Calculated properties

Within PBEsol+DMFT, orthorhombic Co3 Ga1 Ru2 in Cmmm, orthorhombic is found to have an electronic heat capacity coefficient γ of 51.984 mJ/(mol K²). Within r²SCAN, hexagonal C2 Ga1 Ta4 Zn1 in P-6m2, hexagonal is found to have an energy above hull of 44 meV/atom, a cohesive energy of 6.93 eV/atom, a states at Fermi level of 0.32 per eV per atom, an unenhanced Sommerfeld coefficient of 6.00 mJ/(mol K²), a density of 12.89 g/cm³ and a formation energy with spin-orbit coupling of -0.515 eV/atom. rhombohedral Mn1 O6 Sc2 Sn1 in R3, rhombohedral was studied in r2SCAN+U, where its isochoric heat capacity (50 K) equals 20 J/(mol K), its isochoric heat capacity (100 K) equals 70 J/(mol K), its isochoric heat capacity (200 K) equals 152 J/(mol K), its isochoric heat capacity (298 K) equals 193 J/(mol K), its isochoric heat capacity (600 K) equals 233 J/(mol K) and its isochoric heat capacity (1000 K) equals 243 J/(mol K). Within DFT-LDA, orthorhombic aluminum vanadate (AlVO4) in Cmcm, orthorhombic is found to have a lowest optical phonon at the zone centre (negative if imaginary) of 183.5 cm⁻¹, a mean electronic relative permittivity of 4.176, a mean linear thermal expansion coefficient at 300 K of 5.109 10⁻⁶/K, a mean Grüneisen parameter at 300 K of 0.659, a heat capacity at constant pressure at 300 K of 101.52 J/(mol K) and an entropy at 298.15 K of 83.16 J/(mol K). tetragonal Co2 Ni1 W1 in I-4m2, tetragonal was studied in PBEsol+DMFT, where its electronic heat capacity coefficient γ equals 17.716 mJ/(mol K²). rhombohedral Al1 F6 Ir1 in R-3, rhombohedral was studied in PET-OMAD-S (machine-learned potential), where its mean linear thermal expansion coefficient at 300 K equals 16.52 10⁻⁶/K, its mean Grüneisen parameter at 300 K equals 0.688, its heat capacity at constant pressure at 300 K equals 157.84 J/(mol K) and its entropy at 298.15 K equals 160.40 J/(mol K). Within PBEsol+DMFT, karelianite (vanadium sesquioxide) (V2O3) (+3% uniaxial strain along [11-20], other dimensions held) is found to have an electronic heat capacity coefficient γ of 91.80 mJ/(mol K²). orthorhombic Ag2 Au1 Ba5 O1 in Cmc2_1, orthorhombic was studied in r²SCAN, where its energy above hull equals 47 meV/atom, its cohesive energy equals 3.34 eV/atom, its states at Fermi level equals 0.63 per eV per atom, its unenhanced Sommerfeld coefficient equals 13.32 mJ/(mol K²), its density equals 5.46 g/cm³ and its formation energy with spin-orbit coupling equals -0.870 eV/atom. Within r²SCAN, tetragonal Ag4 S5 Sb1 in I4/m, tetragonal is found to have an energy above hull of 58 meV/atom, a cohesive energy of 3.00 eV/atom, a states at Fermi level of 0.46 per eV per atom, an unenhanced Sommerfeld coefficient of 10.8 mJ/(mol K²), a density of 6.14 g/cm³ and a formation energy with spin-orbit coupling of -0.115 eV/atom. tetragonal Ag4 Zn5 Zr1 in P4/mmm, tetragonal was studied in r²SCAN, where its energy above hull equals 60 meV/atom, its cohesive energy equals 2.55 eV/atom, its states at Fermi level equals 0.34 per eV per atom, its unenhanced Sommerfeld coefficient equals 8.1 mJ/(mol K²) and its density equals 8.78 g/cm³. An isolated sheet of monoclinic Hf1 Mo1 Se8 Sn2 in C2/m, monoclinic (2 layers) was studied in PBEsol+DMFT (remark: not the ground state), where its electronic heat capacity coefficient γ equals 34.13 mJ/(mol K²). Within r2SCAN+rVV10, orthorhombic Au1 Sb1 Tl1 in Pna2_1, orthorhombic is found to have an energy above hull of 0.0 meV/atom, a cohesive energy of 3.08 eV/atom, a states at Fermi level of 0.18 per eV per atom, an unenhanced Sommerfeld coefficient of 1.26 mJ/(mol K²), a density of 11.06 g/cm³ and a formation energy with spin-orbit coupling of -0.087 eV/atom. Within r²SCAN, monoclinic Au2 Ir1 La4 Pt1 in P2/m, monoclinic is found to have an energy above hull of 32 meV/atom, a cohesive energy of 5.38 eV/atom, a states at Fermi level of 0.54 per eV per atom, an unenhanced Sommerfeld coefficient of 10.24 mJ/(mol K²), a density of 9.81 g/cm³ and a formation energy with spin-orbit coupling of -0.935 eV/atom. monoclinic As1 Ni1 Ta2 in P2_1/m, monoclinic was studied in PBEsol+DMFT, where its electronic heat capacity coefficient γ equals 4.808 mJ/(mol K²). orthorhombic Ir1 La4 in Cmce, orthorhombic was studied in r²SCAN, where its energy above hull equals 55 meV/atom, its cohesive energy equals 4.94 eV/atom, its states at Fermi level equals 0.99 per eV per atom, its unenhanced Sommerfeld coefficient equals 11.65 mJ/(mol K²), its density equals 6.89 g/cm³ and its formation energy with spin-orbit coupling equals -0.359 eV/atom. tetragonal Ag1 Au2 Ga1 in P4/mmm, tetragonal was studied in r²SCAN, where its energy above hull equals 86 meV/atom, its cohesive energy equals 3.20 eV/atom, its states at Fermi level equals 0.26 per eV per atom, its unenhanced Sommerfeld coefficient equals 2.44 mJ/(mol K²), its density equals 13.88 g/cm³ and its formation energy with spin-orbit coupling equals -0.061 eV/atom. WMo in P21/m was studied in r²SCAN, where its energy above hull equals 8 meV/atom, its cohesive energy equals 6.80 eV/atom, its states at Fermi level equals 0.46 per eV per atom, its unenhanced Sommerfeld coefficient equals 2.20 mJ/(mol K²), its density equals 14.72 g/cm³ and its formation energy with spin-orbit coupling equals 0.008 eV/atom. orthorhombic Hg2 Mg1 Te3 in Cmc2_1, orthorhombic was studied in r2SCAN+rVV10, where its vibrational entropy (50 K) equals 78.0 J/(mol K), its vibrational entropy (100 K) equals 147.0 J/(mol K), its vibrational entropy (200 K) equals 237.6 J/(mol K), its vibrational entropy (298 K) equals 294.6 J/(mol K), its vibrational entropy (600 K) equals 397.2 J/(mol K) and its vibrational entropy (1000 K) equals 473.4 J/(mol K). Within r²SCAN, Ba2Au6InGe in C2/m is found to have an energy above hull of 87 meV/atom, a cohesive energy of 3.60 eV/atom, a states at Fermi level of 0.35 per eV per atom, an unenhanced Sommerfeld coefficient of 8.2 mJ/(mol K²), a density of 10.55 g/cm³ and a formation energy with spin-orbit coupling of -0.509 eV/atom. Within r²SCAN, Ca3La3Ni4 in Amm2 is found to have an energy above hull of 79 meV/atom, a cohesive energy of 3.78 eV/atom, a states at Fermi level of 0.74 per eV per atom, an unenhanced Sommerfeld coefficient of 17.4 mJ/(mol K²) and a density of 5.14 g/cm³. Cr3AlB4 in Pmmm was studied in PBEsol+DMFT, where its electronic heat capacity coefficient γ equals 13.064 mJ/(mol K²). Within r2SCAN+rVV10, Rb2Hg3Se4 in Ibam is found to have an isochoric heat capacity (50 K) of 141.3 J/(mol K), an isochoric heat capacity (100 K) of 189.0 J/(mol K), an isochoric heat capacity (200 K) of 213.3 J/(mol K), an isochoric heat capacity (298 K) of 219.6 J/(mol K), an isochoric heat capacity (600 K) of 223.2 J/(mol K) and an isochoric heat capacity (1000 K) of 224.1 J/(mol K). Within PET-OMAD-S (machine-learned potential), D022 titanium trialuminide (TiAl3) in I4/mmm, tetragonal is found to have an entropy at 298.15 K of 91.24 J/(mol K). As measured, it has a standard entropy of 94.6 J/(mol K) (γ, 298 K). Within r2SCAN+rVV10, amorphous Hf-Y-Al-Zr-O (cation ratio Hf:Y:Al:Zr = 48:26:20:6) (remark: a learned potential made the glass) is found to have a vibrational entropy at 300 K of 2.32 k_B per atom and a zero-point energy of 69.8 meV/atom. Within r²SCAN, cubic Co1 Ni1 Ta1 Zn1 in F-43m, cubic is found to have an energy above hull of 11 meV/atom, a cohesive energy of 4.94 eV/atom, a states at Fermi level of 0.20 per eV per atom, an unenhanced Sommerfeld coefficient of 1.92 mJ/(mol K²), a density of 11.68 g/cm³ and a formation energy with spin-orbit coupling of -0.237 eV/atom. amorphous Zn-Sn-Si-O (cation ratio Zn:Sn:Si = 53:30:17) was studied in r2SCAN+rVV10 (remark: a learned potential made the glass), where its vibrational entropy at 300 K equals 2.44 k_B per atom and its zero-point energy equals 70.9 meV/atom. Within r²SCAN, tetragonal S1 Sb1 Y1 in P4/nmm, tetragonal is found to have an energy above hull of 47 meV/atom, a cohesive energy of 4.81 eV/atom, a states at Fermi level of 0.07 per eV per atom, an unenhanced Sommerfeld coefficient of 0.51 mJ/(mol K²), a density of 5.62 g/cm³ and a formation energy with spin-orbit coupling of -1.601 eV/atom. Within r²SCAN, cubic Mo3 N1 Pd1 Pt1 in P2_13, cubic is found to have an energy above hull of 0.0 meV/atom, a cohesive energy of 5.58 eV/atom, a states at Fermi level of 0.23 per eV per atom, an unenhanced Sommerfeld coefficient of 3.30 mJ/(mol K²), a density of 12.54 g/cm³ and a formation energy with spin-orbit coupling of -0.330 eV/atom. a (110)-oriented cubic Nb1 Sn1 Ti1 V1 surface in F-43m, cubic (9.1 Å film) was studied in PBEsol+DMFT, where its electronic heat capacity coefficient γ equals 11.916 mJ/(mol K²). Within r²SCAN, tetragonal B2 C2 Y1 in P4/mbm, tetragonal is found to have a vibrational entropy (50 K) of 2.0 J/(mol K), a vibrational entropy (100 K) of 12.0 J/(mol K), a vibrational entropy (200 K) of 37.0 J/(mol K), a vibrational entropy (298 K) of 61.0 J/(mol K), a vibrational entropy (600 K) of 122.0 J/(mol K) and a vibrational entropy (1000 K) of 178.0 J/(mol K). Within r²SCAN, rhombohedral Ni12 Si6 Sr1 in R-3m, rhombohedral is found to have an energy above hull of 86 meV/atom, a cohesive energy of 4.96 eV/atom, a states at Fermi level of 0.52 per eV per atom, an unenhanced Sommerfeld coefficient of 23.6 mJ/(mol K²) and a density of 6.56 g/cm³. hexagonal Al3 Ga2 Ru1 Sc3 in P-62m, hexagonal was studied in r²SCAN, where its energy above hull equals 0.0 meV/atom, its cohesive energy equals 4.59 eV/atom, its states at Fermi level equals 0.42 per eV per atom, its unenhanced Sommerfeld coefficient equals 9.00 mJ/(mol K²) and its density equals 4.79 g/cm³.